Calculated properties

Compound, Symmetry, Method, Lowest photon energy with direct absorption coefficient α_dir ≥ 1 μm⁻¹ [eV], Theoretical absorption onset relative to the band gap [eV], Lowest photon energy with direct absorption coefficient α_dir ≥ 10 μm⁻¹ [eV], Direct optical absorption coefficient α at λ = 589 nm [per μm], Ideal PCE at 0.5 μm absorber thickness (direct transitions only) [%]
C₉H₁₂Cu₂N₈O₃, P-1, r²SCAN+rVV10 shifted to the HSE06 gap, 4.00, 0.06, 4.90, 0.00, 0.0
potassium calcium tin selenide K₂CaSnSe₄, I-42m, r²SCAN+rVV10 shifted to the HSE06 gap, 2.97, 0.09, 3.28, 0.00, 4.8
Ga2GeO5, Cmcm, r²SCAN shifted to the HSE06 gap, 5.07, 0.52, 5.86, 0.00, 0.0
thallium cadmium manganese chloride Tl₃CdMn₂Cl₉, P-3m1, r²SCAN+U+rVV10 shifted to the HSE06 gap, 4.57, 0.33, 5.55, 0.00, 0.0
Cu2SO4, C2/c, r²SCAN shifted to the HSE06 gap, 3.81, 0.77, 4.37, 0.00, 0.6
C₉H₁₆BNS, Cc, r²SCAN+rVV10 shifted to the HSE06 gap, 4.30, 0.04, 4.45, 0.00, 0.0
Li₂Fe(AsO₄)(CO₃), P2₁/m, r²SCAN+U shifted to the HSE06 gap, 4.06, 0.41, 4.76, 0.00, 0.2
lanthanum metaphosphate, Cc, r²SCAN shifted to the HSE06 gap, 7.61, 0.13, 7.79, 0.00, 0.0